## monoclinic hafnia (space group P2₁/c, no. 14), substitutional Ti on the Hf site neighboring substitutional Mg on the Hf site (Ti_Hf–Mg_Hf)
HSE06 results
metastable transition level above valence band (0/-1): 1.75 eV
metastable transition level below conduction band (0/-1): 3.94 eV
metastable transition level above valence band (-1/-2): 1.01 eV
metastable transition level below conduction band (-1/-2): 4.68 eV